r2SCAN meta-GGA gives KAuS (Cmcm) (remark: without LO-TO splitting) a top zone-centre optical mode of 326 cm⁻¹.

HSE06 hybrid DFT gives SrCaTa2O4N2 (P21) (remark: without LO-TO splitting) a top zone-centre optical mode of 993 cm⁻¹.

r2SCAN+rVV10 gives In3Se4 (R-3m) (remark: without LO-TO splitting) a top zone-centre optical mode of 201 cm⁻¹.

PET-MAD-S 1.6 (machine-learned potential) gives CuAg2Pd (I4/mmm) (remark: without LO-TO splitting) a top zone-centre optical mode of 198 cm⁻¹.

r2SCAN meta-GGA gives MgCd2HgTe4 (P-42m) (at 2 gigapascals) (remark: without LO-TO splitting) a top zone-centre optical mode of 266 cm⁻¹.

r2SCAN meta-GGA gives MnCo2Sn3 (Cmmm) (+2% biaxial strain parallel to (100), zero out-of-plane strain) (remark: doubtful: the cells may be in different spin or electronic states, so their differences needn't come from the stated change; without LO-TO splitting) a top zone-centre optical mode of 235 cm⁻¹.

DFT (PBEsol) gives cubic CsCdCl3 (Pm-3m) (+4.5% biaxial strain in the (001) plane, other dimensions held) (remark: without LO-TO splitting) a top zone-centre optical mode of 221 cm⁻¹.

r2SCAN meta-GGA predicts that Nb4Au (Fmmm) (remark: without LO-TO splitting) has a top zone-centre optical mode of 194 cm⁻¹.

HSE06 hybrid DFT gives Li2ZnSiS2Te2 (C2) (remark: without LO-TO splitting) a top zone-centre optical mode of 513 cm⁻¹.

DFT (PBEsol) gives ScGaAlN3 (Imm2) (uniaxially strained by -0.75% along [010]) (remark: without LO-TO splitting) a top zone-centre optical mode of 630 cm⁻¹.

r2SCAN meta-GGA gives palladium pyrophosphate (C2/c) (remark: without LO-TO splitting) a top zone-centre optical mode of 1180 cm⁻¹.

r2SCAN meta-GGA gives DyNbO4 (I41/a) (remark: without LO-TO splitting) a top zone-centre optical mode of 801 cm⁻¹.